First-principles data

Formula & Symmetry & Case & Theory & Remark & ΔHf (EF = E_VBM + Eg/2) [eV] \\
\hline
C6H3Cl2OTl & P21/c & H vacancy defect (Vac_H), 4e (0.14, 0.68, 0.57), μi from equilibrium with the host's decomposition phases & r2SCAN+rVV10 with HSE06 band edges & - & 1.67 \\
Mg2ZnO3 & P-3m1 & Al substitutional on Zn (Al_Zn), Δμ at the growth limit of lowest defect ΔHf & r2SCAN with HSE06 band edges & - & -0.25 \\
alpha-SnSe & Pnma & Br on Se's site, in the growth that favours it most & r2SCAN+rVV10 with HSE06 band edges & - & 0.26 \\
ordered Hg0.5Zn0.5S & Cm & La substitutional on Hg (La_Hg), 2a site (0.24, 0, 0.73), most favorable growth conditions for the defect & r2SCAN with HSE06 band edges & - & 1.08 \\
CdGa4As4Se & R3m & C substitutional on As (C_As), 3a site (0, 0, 0.85), most favorable growth conditions for the defect & r2SCAN with HSE06 band edges & - & 1.79 \\
La3AlO6 & Cmc21 & O vacancy defect (Vac_O), 8b position, fractional coordinates 0.16, 0.01, 0.27, optimal growth conditions for forming the defect & r2SCAN with HSE06 band edges & - & -0.83 \\
Mg2ZnN2 & I4/mmm & H interstitial (H_i), Δμ at the growth limit of lowest defect ΔHf & r2SCAN with HSE06 band edges & - & 0.56 \\
BaSbO(BO3) & Pnma & interstitial O, in the growth that favours it most & r2SCAN with HSE06 band edges & further charges may be stable & 1.44 \\
cubic Zn2Ti3O8 & - & Ti vacancy defect (Vac_Ti), Δμ at the growth limit of lowest defect ΔHf & r2SCAN with HSE06 band edges & - & 5.31 \\
YCuSe2 & C2/m & Zr substitutional on Y (Zr_Y), Δμ at the growth limit of lowest defect ΔHf & r2SCAN with HSE06 band edges & - & 0.91 \\
AgCuAl2Se4 & I-42m & Se vacancy, in the growth that favours it most & r2SCAN with HSE06 band edges & - & 2.08 \\
aluminum tetraoxycarbide (Al4CO4) & Cmc21 & C vacancy defect (Vac_C), Δμ at the growth limit of lowest defect ΔHf & r2SCAN with HSE06 band edges & further charges may be stable & 3.55 \\
BaYCuTe2Se & Cmcm & Fe substitutional on Cu (Fe_Cu), Δμ at the growth limit of lowest defect ΔHf & r2SCAN+rVV10 with HSE06 band edges & - & 0.62 \\
ScWN3 & R3c & Zr substitutional on Sc (Zr_Sc), in equilibrium with the host's decomposition products & r2SCAN with HSE06 band edges & further charges may be stable & -0.73 \\
CaYCuTeSe2 & Cmcm & Sm on Ca's site, in the growth that favours it most & r2SCAN+rVV10 with HSE06 band edges & - & 0.41 \\
BiInS3 & Pnma & Bi vacancy defect (Vac_Bi), Δμ at the growth limit of lowest defect ΔHf & r2SCAN+rVV10 with HSE06 band edges & further charges may be stable & 1.58 \\
KNaSmTaO5 & P4/nmm & Ba substitutional on K (Ba_K), Δμ at the growth limit of lowest defect ΔHf & r2SCAN with HSE06 band edges & further charges may be stable & -0.46 \\
Ba2Bi2O5 & P21/c & Ba vacancy defect (Vac_Ba), Δμ at the growth limit of lowest defect ΔHf & r2SCAN with HSE06 band edges & - & 0.96 \\
Ca2HfZrO6 & P21/c & interstitial H, in the growth that favours it most & r2SCAN with HSE06 band edges & further charges may be stable & 0.90 \\
neodymium gallium borate (NdGa3(BO3)4) & R32 & Dy substitutional on Nd (Dy_Nd), Δμ at the growth limit of lowest defect ΔHf & r2SCAN with HSE06 band edges & further charges may be stable & -0.02 \\
AgCuAl2Te4 & I-4 & Te vacancy defect (Vac_Te), Δμ at the growth limit of lowest defect ΔHf & r2SCAN+rVV10 with HSE06 band edges & - & 2.14 \\
Au3SnP7 & P21/m & N substitutional on P (N_P), 4f site at (0.17, 0.08, 0.83), at the chemical potential limit giving the lowest defect formation energy & r2SCAN with HSE06 band edges & - & 1.71 \\
tantalum oxyphosphate (TaO(PO4)) & Pnma & O vacancy defect (Vac_O), 4a site (0, 0, 0), most favorable growth conditions for the defect & r2SCAN with HSE06 band edges & further charges may be stable; By its imaginary polar vibration the perfect crystal would distort at 0 K, and these numbers are for the undistorted form & 0.08 \\
Cu2MgSiSe2S2 & Fmm2 & Se vacancy defect (Vac_Se), Δμ at the growth limit of lowest defect ΔHf & r2SCAN with HSE06 band edges & - & 2.25 \\
Ba2MgBiSb & Cmc21 & C substitutional on Bi (C_Bi), Δμ at the growth limit of lowest defect ΔHf & r2SCAN+rVV10 with HSE06 band edges & - & 2.83 \\
As2Se3 & C2/m & Se vacancy, site 4i at 0.47 0 0.71, in the growth that favours it most & r2SCAN+rVV10 with HSE06 band edges & further charges may be stable & 1.20 \\
HfS2 & P63/mmc & S vacancy, in the growth that favours it most & r2SCAN+rVV10 with HSE06 band edges & further charges may be stable & 1.36 \\
Tl2SiS3 & P-1 & F substitutional on S (F_S), 2i site at (0.3, 0.75, 0.6), under the growth conditions most favorable for the defect & r2SCAN+rVV10 with HSE06 band edges & - & 0.40 \\
hexagonal rubidium magnesium fluoride & P63/mmc & Ba substitutional on Rb (Ba_Rb), 2b position, fractional coordinates 0, 0, 0.25, optimal growth conditions for forming the defect & r2SCAN with HSE06 band edges & further charges may be stable & -2.32 \\
Al4GeO8 & C2/m & native O interstitial (O_i), Δμ at the growth limit of lowest defect ΔHf & r2SCAN with HSE06 band edges & - & 2.99 \\
Rb4Mg3H10 & Cmce & Cu interstitial (Cu_i), in equilibrium with the host's decomposition products & r2SCAN with HSE06 band edges & further charges may be stable & 1.50 \\
wurtzite magnesium selenide & P63mc & Ce substitutional on Mg (Ce_Mg), Δμ at the growth limit of lowest defect ΔHf & r2SCAN+rVV10 with HSE06 band edges & further charges may be stable & 0.65 \\